- CaSr4Se3S2 (Cm): PET-OMat-S (machine-learned potential) G_Hill 29.56 GPa, VRH-averaged elastic modulus E 72.63 GPa, Poisson's ratio (Voigt–Reuss–Hill average) 0.229, longitudinal wave speed cL in a polycrystal 4.608 km/s, transverse acoustic velocity vT in polycrystalline form 2.734 km/s, Debye temperature ΘD from the average sound velocity 293.3 K
- WC(11-20)/cubic GaN(110), fit 2: r²SCAN+rVV10 minimum distance across the interface d_min 1.36 angstrom, interface dipole 0.359 eV
- Ta5WRu4 (P4/mmm): r2SCAN meta-GGA d ln M/d ln V 3.83, bulk modulus of elasticity 261 GPa
- KGaCl4 (Pnna): r²SCAN+rVV10 hole eff. mass (a direction) 2.5 m_e, hole eff. mass (b direction) 5.9 m_e, hole effective mass along [001] 11 m_e